DFT results

When monoclinic C1 N2 S3 Y6 (C2/m) is calculated with r²SCAN, the bulk modulus is 121 GPa.
When trigonal Gd3O(CO3)3(OH) (P31c) is calculated with PBEsol, at the ground state's structure, the estimated depth of Ce³⁺'s 5d level below the conduction band is 0.84 eV.
When an Al-on-Zn substitution in monoclinic La2 O6 Pd1 Zn1 (P21/c) (chemical potential limit: equilibrium with host decomposition phases) is calculated with r2SCAN with HSE06 band edges (remark: further charges may be stable), the formation energy with Fermi level at valence band top (charge +1) is -1.05 eV.
We ran r2SCAN with spin–orbit coupling on Li4SnSe4 (Pnma) and found that its valence spin splitting is 0.00 meV, its valence spin splitting coefficient α is 0.00 eV Å, its conduction spin splitting is 0.00 meV and its conduction spin splitting coefficient α is 0.00 eV Å.